Simulation summary

Q: What does HSE06 give for substitutional Si on the Ga site next to substitutional Li on the Zn site in InGaZnO4 [P2/m, monoclinic] (an ordered alloy)?
A: The association energy (p-type limit, EF = Ev, positive means attraction) is 0.05 eV, the association energy (EF = Ev + Eg/2, positive means attraction) is 0.45 eV, the association energy (n-type limit, EF = Ec, positive means attraction) is 0.45 eV and the association energy (neutral defects, positive means attraction) is 2.84 eV.

Q: What does HSE06 give for Cs2HgMnBr6 [Fm-3m]?
A: The maximum absolute site-projected moment within Mn spheres is 4.52 Bohr magnetons.

Q: What does r2SCAN+rVV10 give for I4/mcm Cr5B3(001) on P42/nmc ZrO2(100) (remark: this method failed a lab check: work of separation)?
A: The ideal work of separation is 2.61 J/m^2.

Q: What does r2SCAN+rVV10 with HSE06 band edges give for I-42d SiO2(110) on I41/a SrZnF4(101)?
A: The valence-band offset (film minus the substrate) is 0.15 eV and the conduction-band offset (film minus the substrate) is 0.32 eV.

Task: estimate the r2SCAN result for Fe3Ga4 [C2/m, monoclinic] (at 300 K).
Answer: median mean free path of heat carriers 22 nm, v_median of heat-carrying phonons 2.5 km/s and median τ of heat-carrying phonons 7.6 ps

Q: What does r2SCAN+rVV10 with HSE06 band edges give for Cs2SnCl6 (111) [Fm-3m] contacted by Er (0001) [P63/mmc] (remark: this method failed a lab check: a barrier's change between two metals on one substrate; 4f levels left out)?
A: The n-type SBH is -0.416 eV and the p-type SBH is 4.34 eV.

Task: estimate the r2SCAN+rVV10 result for La2NI3 [C2/m, monoclinic].
Answer: average self-force constant of La 141 N/m, average self-force constant of N 115 N/m and average self-force constant of I 58 N/m

Q: What does MACE-MPA-0 (machine-learned potential) give for HfIr2Si2 [I4/mmm, tetragonal] (remark: without LO-TO splitting)?
A: The highest phonon wavenumber at q = 0 (without LO–TO splitting) is 531 1/cm.

Task: estimate the PET-OMat-S (machine-learned potential) result for Al6NP5 [Pmm2].
Answer: lowest zone-center optical phonon frequency (negative if imaginary) 95.98 1/cm, average κL at 300 K 18.88 W/m-K and mean phonon thermal conductivity κph at 300 K, excluding phonon-isotope scattering 18.88 W/m-K

Q: What does r2SCAN+rVV10 give for CsLaSiSe4 [P21]?
A: The ΔEf is -1.54 eV/atom.

Q: What does r2SCAN+rVV10 give for Na3PaU2Te6 [C2/m, monoclinic]?
A: The ΔEf is -1.12 eV/atom.

Q: What does r2SCAN give for the (010) surface of diopside (CaMgSi2O6) [C2/c] (ending in half a plane of O over Ca, from the bulk band edges)?
A: The surface IP is 7.65 eV.

Task: estimate the HSE06 result for substitutional Ca on the Ga site next to substitutional Be on the Ga site in β-Ga2O3.
Answer: (0/−) defect level above the top of the valence band 1.56 eV, (0/−) defect level below the bottom of the conduction band 2.62 eV, (−/2−) defect level above the top of the valence band 1.84 eV and (−/2−) defect level below the bottom of the conduction band 2.35 eV

Task: estimate the MACE-MPA-0+D3(BJ) (machine-learned potential) result for Li2Tl2STe2Se [C2, monoclinic].
Answer: incompressibility 31 GPa

Task: estimate the r2SCAN shifted to the HSE06 gap result for NaMoTeO6 [P-31c, trigonal].
Answer: calculated absorption onset relative to the band gap 0.09 eV, absorption threshold for vertical transitions at α = 10 μm⁻¹ 1.87 eV, α_dir(589 nm) 12 per μm and ideal solar cell efficiency η (thickness L = 0.5 μm, direct absorption) 23.7 %

Q: What does r2SCAN give for KH3PO3F [P21/c]?
A: The ΔEf is -1.77 eV/atom.

Task: estimate the r2SCAN result for BeSeO3·H2O [P212121].
Answer: electron effective mass m* 2.50 m₀

Q: What does HSE06 give for ZrTa2Rh9 [P-3m1, trigonal] (+2% uniaxial strain along [11-20], other dimensions held)?
A: The DOS near EF (about ±0.4 eV) is 0.422 states/eV per atom, the strain energy per atom is 8.640 meV atom⁻¹ and the axial stress under uniaxial loading (tensile positive) is 9.311 GPa.

Task: estimate the HSE06 result for CaBe3O4 [P-62c].
Answer: calculated lowest direct bandgap 5.47 eV

Q: What does r2SCAN give for tin-119 Mössbauer spectra of Sc3IrPd2Sn3 [P-62m, hexagonal]?
A: The isomer shift (IS) at the Sn site relative to CaSnO3 or SnO2 is 1.58 mm/s, the quadrupole splitting ΔEQ of Sn is -0.79 mm/s, the EFG Vzz (Sn) is 9.28 ×10²¹ V/m² and the EFG asymmetry parameter η at the Sn site is 0.45.

Task: estimate the r2SCAN, of the electrons alone, at long wavelengths result for KAsO3 [P-1, triclinic].
Answer: double refraction 0.046 and index of refraction (n) 1.553

Q: What does r2SCAN+rVV10 with HSE06 band edges give for MgTe2 (100) [Pa-3]/SrO2 (001) [I4/mmm]?
A: The valence-band offset (film minus the substrate) is 0.79 eV and the conduction-band offset (film minus the substrate) is -2.17 eV.

Task: estimate the r2SCAN result for Ta2Al3 [Fdd2].
Answer: minimum Al–Al interatomic distance 2.59 Å and minimum tantalum–aluminum bond distance d_min 2.70 Å

Q: What does r2SCAN give for Ag3ZnO2 [P-3m1]?
A: The ΔEf is -0.55 eV/atom.